Simulation summary

formula; space group; functional; result
Ga9 Ir2 Np3; No. 139; r²SCAN; "unit cell volume 537.6 Å³; number of formula units Z 2"
Mg8 N6 Zn1; No. 193; r²SCAN; "conventional cell volume 372.0 Å³; number of atoms in the cell 30; volume per atom 12.40 Å³"
Ag1 Bi3 Ca1 Rh1 Ti1; No. 11; r²SCAN; "unit cell volume 1062 Å³; number of atoms in the cell 42"
Fe1 Te3 V1; No. 11; r2SCAN+rVV10; "cell volume V 258.6 Å³; number of formula units Z 2"
LaWO5; Cmmm; r2SCAN+rVV10; "unit cell volume (Z = 4) 351.7 Å³; volume per atom 12.56 Å³"
CoCu3; P4/nmm; SevenNet-0 (machine-learned potential); "unit cell volume 92.94 Å³; number of formula units Z 2"
Cu1 F6 Pd1 Zn1; No. 163; r²SCAN; "cell volume 219.1 Å³; number of atoms in the cell 18"
Pd1 Sn1; No. 194; PET-OMat-S (machine-learned potential); unit cell volume (Z = 2) 82.88 Å³